DFT results

1. RbNaZn2Sb2 (P-3m1): r2SCAN cell volume (6 atoms) 176.5 Å³
2. Ba3NiSb2O9 (P63mc): r2SCANh cell volume 414.6 Å³, number of atoms in the cell 30
3. ScZr3N5 (P21/m): r2SCAN cell volume (54 atoms) 711.2 Å³
4. TaVO5 (P2/m): PBEsol (remark: doubtful: it relaxed to a cell whose proportions differ from the given one's by over 8%) cell volume (14 atoms) 219.0 Å³
5. K4TlF5 (I4/m): r2SCAN cell volume (Z = 2) 387.6 Å³
6. GeSi2 (P-3m1): LDA cell volume 121.5 Å³, number of formula units Z 2
7. CsKZn2P2 (C2/m): PET-MAD-S 1.6 (machine-learned potential) cell volume 311.4 Å³, number of formula units Z 2, volume per atom 25.95 Å³
8. rutile NiF2 (P42/mnm): CHGNet 0.3.0 (machine-learned potential) cell volume (Z = 2) 69.24 Å³, volume per atom 11.54 Å³
9. YB (Cmcm): PBEsol cell volume (Z = 4) 142.2 Å³, volume per atom 17.77 Å³
10. CuAl (Pm-3m): PET-OMat-S (machine-learned potential) cell volume 26.36 Å³, number of atoms in the cell 2
11. K2SCl6 (Fm-3m): r2SCAN+rVV10 cell volume 889.6 Å³, number of formula units Z 4
12. SiC (R-3m): MACE-MPA-0 (machine-learned potential) cell volume (hexagonal axes, 12 atoms) 132.1 Å³, volume per atom 11.01 Å³
13. AuRhIn2 (P4/mmm): LDA cell volume (Z = 1) 69.77 Å³
14. Ga4Sb3N (P-43m): r2SCAN cell volume 188.5 Å³, number of formula units Z 1
15. TiSi (Cmmm): PBEsol cell volume (Z = 2) 56.43 Å³, volume per atom 14.11 Å³
16. CaCr2In4 (I4/mmm): PET-OMat-S (machine-learned potential) (remark: not the ground state) cell volume 291.4 Å³, number of atoms in the cell 14, volume per atom 20.82 Å³
17. In4GaAlAs6 (P3m1): PET-OMAD-S+D3(BJ) (machine-learned potential) cell volume 307.0 Å³, number of formula units Z 1
18. Ba4Bi2P (C2/m): r2SCAN+rVV10 cell volume (14 atoms) 560.7 Å³
19. arsenopyrite-type FeAsTe: r2SCAN cell volume 214.8 Å³, number of formula units Z 4
20. Li2BaP2O7 (C2/c): r2SCAN cell volume (96 atoms) 1192 Å³
21. ZrTa2C (Cmmm): r2SCAN cell volume 130.1 Å³, number of formula units Z 2
22. B13C2 (R-3m): PET-MAD-S 1.6 (machine-learned potential) cell volume (hexagonal axes, 45 atoms) 334.7 Å³
23. CsCl-type RuAl: PBEsol cell volume (2 atoms) 26.46 Å³
24. CdInSbSe (R3m): PBEsol cell volume (hexagonal axes) 378.8 Å³, number of atoms in the cell 12